| Formula | Space group | Case | Functional | Remark | Result |
|---|---|---|---|---|---|
| Ti3NbNi12 | P4/mmm, tetragonal | - | r2SCAN | - | NN Ti–Ni separation 2.51 Å; distance between nearest nickel atoms 2.53 Å; NN Nb–Ni separation 2.54 Å |
| tau7-Fe2Al3Si3 | - | at 300 K | r2SCAN | metallic, and in good metals electrons carry most of the heat; the lattice part leaves out scattering by electrons, so may be too high | intragranular κ_lat along the a axis (grain size 100 nm) 2.0 W m⁻¹ K⁻¹; intragrain lattice thermal conductivity along b for a grain size of 100 nm 2.0 W m⁻¹ K⁻¹; intragranular κ_lat along the c axis (grain size 100 nm) 2.1 W m⁻¹ K⁻¹ |
| BaHgSnS4 | Ama2, orthorhombic | - | HSE06 | - | electronic dielectric constant 5.13; RI 2.27; double refraction 0.298; sub-bandgap reflectance 0.150; electronic polarisability 27.0 Å³ per formula unit |
| cubic calcium (110)/tetragonal InGaSb2 (100) [zincblende (110)] stack | - | - | r2SCAN+rVV10 | - | shortest interatomic distance across the interface 2.94 Å; interface dipole -1.38 eV |